Calculated properties

(21-31)-oriented Ti6VO12 surface (R-3) by r²SCAN → surface energy γ 1.01 J/m2
Ru16GaSi15 (Fm-3m), (110) surface by r²SCAN → surface energy γ 1.75 J/m2
(010)-oriented Co2Pd6Ni surface (Fmmm), 11.1 Å film by SevenNet-l3i5 (machine-learned potential) → surface energy γ 1.21 J/m2
P (C2/m), (001) surface by r²SCAN+D4 → surface energy γ 0.12 J/m2
(11-21)-oriented Nb3VBe4B4 surface (P-6m2) by r²SCAN → surface energy γ 3.53 J/m2
(001)-oriented Hg3Bi4Sb2 surface (P-1), top layer Sb, then Hg2Bi3 by r²SCAN+rVV10 → surface energy γ 0.43 J/m2
(113)-oriented F surface (Cmce) by r²SCAN+rVV10 → surface energy γ 0.12 J/m2
Bi2Ga4O9 (Pbam), (100) surface, ending in Bi over GaO by r²SCAN → surface energy γ 0.98 J/m2
(001)-oriented Y3Mg2Pd3 surface (Cmcm) by r²SCAN → surface energy γ 1.09 J/m2
(100)-oriented LiLu(NO3)4 surface (P1) by r²SCAN → surface energy γ 0.12 J/m2
Mg4ScRh5 (P4/mmm), (110) surface, 4.4 Å film by r²SCAN → surface energy γ 1.67 J/m2
(111)-oriented B2 HoHg surface, top layer half a layer of Hg, then Ho by r²SCAN → surface energy γ 1.15 J/m2
Ti3Ni4 (R-3), (10-11) surface, ending in half a plane of Ni over Ni and Ti by r²SCAN → surface energy γ 2.36 J/m2
(110)-oriented HgCd2Te2Se surface (Cmc21), top layer HgCdTeSe, then Cd by r²SCAN+rVV10 → surface energy γ 0.30 J/m2
(013)-oriented Y7Rh2Te2 surface (Imm2) by r²SCAN → surface energy γ 0.87 J/m2
(120)-oriented ordered HgTe0.25Se0.75 surface (Pmn21) by r²SCAN → surface energy γ 0.13 J/m2
(11-20)-oriented NiAuSnSb surface (P3m1), 6.2 Å film by optB86b-vdW (remark: doubtful: it includes the strain energy of another functional's geometry) → surface energy γ 1.04 J/m2
(100)-oriented La3Ti2Ge4N11 surface (P42bc) by r²SCAN (remark: may be polar) → surface energy γ 1.85 J/m2
Ba2MgAl2As4 (C2/m), (010) surface, 6.1 Å film by HSE12 (remark: doubtful: it includes the strain energy of another functional's geometry) → surface energy γ 0.92 J/m2
(211)-oriented antiperovskite La3InN surface by r²SCAN+rVV10 → surface energy γ 1.19 J/m2
(11-1)-oriented AlSbB2O6 surface (C2/c) by r²SCAN+rVV10 → surface energy γ 0.44 J/m2
BaSc2S3 (P-3m1), (11-20) surface, 9.5 Å film by optB88-vdW → surface energy γ 0.93 J/m2
(10-11)-oriented Cu3VTe3Se surface (R3m) by r²SCAN → surface energy γ 0.44 J/m2
Mg2RuO4 (P4122), (111) surface by r²SCAN → surface energy γ 1.78 J/m2